DFT results

Crystal, Space group, System, Theory, Remark, Result
GaCo2Cr Heusler alloy, -, -, r²SCAN, -, spin polarisation near the Fermi level 57.10 %; largest spin moment on one atom 1.699 μB
Mo2VS4, "P-1, #2", "chromium-for-molybdenum substitution, 1/8 substitution", r²SCAN, "doubtful: the cells may be in different spin or electronic states, so their differences needn't come from the stated change", spin polarisation near the Fermi level 4.92 %; net spin moment of the cell 0.164 μB
In5Co(100) surface, "I4/mcm, #140", d_slab = 3.5 Å, MS-B86bl, -, spin polarisation near the Fermi level 18.21 %; largest spin moment on one atom 0.765 μB
CuCoMn2Y2Ge4, "C222, #21", -, optB88-vdW, doubtful, spin polarisation near the Fermi level 9.77 %
Bi2FeScO6, P4/mmm, -, AM05, -, spin polarisation near the Fermi level -82.64 %
CoAc4Cl5, "C2/m, #12", "neutral actinium self-interstitial, 30-site supercell", MVS, -, spin polarisation near the Fermi level 14.07 %; largest spin moment on one atom 0.584 μB